Simulation summary

With LDA, we obtain for V3Cr2W7 (Immm) a density of states N(E) averaged over approximately EF ± 0.4 eV of 0.526 states/eV per atom.

Calculations on Ir2Te2BrCl (Pmm2, orthorhombic) with HSE06 yield a theoretical direct band gap of 0.28 eV, a theoretical band gap with SOC of 0.36 eV and a theoretical smallest direct gap including spin–orbit coupling (SOC) of 0.42 eV.

With r²SCAN, we obtain for In14SnBi (P4/mmm, tetragonal) a width of the hyperbolic region of 0.00 eV and an interband ε2 averaged over 800–2500 nm of 70.

With PBEsol, we obtain for the (101) face of PuIn (P4/mmm, tetragonal) (thickness t = 10.5 Å) a mean NN distance of 3.098 Å, an extent of the slab's atomic coordinates along the surface normal of 8.048 Å and a shortest interatomic contact of 3.074 Å.

Calculations on V4WMn5 (P4/mmm, tetragonal) with r²SCAN yield an unscreened plasma energy of the conduction electrons of 4.15 eV, a minimum Drude plasma frequency over polarization directions of 3.68 eV, a lowest plasmon energy of 16.33 eV, a solar absorptance of an opaque sample of 44 %, a T_vis of a 10 nm film of 24 % and a width of the hyperbolic region of 0.00 eV.

With MACE-MPA-0 (machine-learned potential), we obtain for SrCu4Ag (R3m, rhombohedral) a polycrystalline shear modulus in the Voigt-Reuss-Hill approximation of 19.08 GPa, a VRH Young's modulus of 51.49 GPa, a maximum zone-centre phonon frequency ω_max of the modelled cell of 223.0 1/cm, an energy relative to the composition-weighted average of SrAg5 and SrCu5 in their F-43m forms of 23.79 meV atom⁻¹, a Poisson's ratio νH in the Hill approximation of 0.349 and a longitudinal wave velocity of the polycrystalline aggregate of 3.417 km s⁻¹.

With r²SCAN, we obtain for Ca2NiZn7 (P-4m2) a ⟨q_Bader⟩(Ca) of 1.39 e, a ⟨q_Bader⟩(Ni) of -0.46 e and a ⟨q_Bader⟩(Zn) of -0.33 e.

Calculations on Cs3Ca2CdBr9 (P-3m1, trigonal) with r2SCAN+rVV10 yield an in-plane (ab) hole effective mass of 1.8 m_0 and a m*h,∥c of 1.8 m_0.

With DD-RSH-CAM, we obtain for S on O's site in rutile GeO2 (P42/mnm) a transition level ε(2+/+) measured from the VBM of 2.01 eV, a transition level ε(2+/+) measured down from the CBM of 3.19 eV, a transition level ε(+/0) measured from the VBM of 2.27 eV and a transition level ε(+/0) measured down from the CBM of 2.93 eV.

Calculations on Cs2Zn3SiAs4 (C222, orthorhombic) with r2SCAN+rVV10 yield a formation energy from the elements of -0.48 eV/atom.

With r²SCAN, we obtain for CuAg12In3 (P4/mmm, tetragonal) a formation energy from the elements of -0.01 eV/atom.

With r²SCAN, we obtain for MoCrB3 (Cmcm) a number of electrons in occupied 4d states per Mo atom of 5.1, a DOS-weighted average of E − EF over occupied Mo 4d states of -4.48 eV, a number of electrons in occupied 3d states per Cr atom of 5.1, a DOS-weighted average of E − EF over occupied Cr 3d states of -2.62 eV, a number of electrons in occupied 2p states per B atom of 2.5 and a DOS-weighted average of E − EF over occupied B 2p states of -6.07 eV.